| compound | symmetry | case | method | d_max from C to its first coordination shell [angstrom] | volume change [%] |
|---|---|---|---|---|---|
| C₁₄H₁₆Cu₂N₈S₄ | P1̄ | at 1 GPa | r2SCAN+D3(BJ) | 1.437 | -5.718 |